Computed values

r2SCAN with HSE06 band edges predicts that aluminum at the tin position (AlSn) in ilmenite-type ZnSnO3 (under the most favorable growth conditions for the defect) (remark: further charges may be stable) has a formation energy with Fermi level in mid gap of 1.52 eV.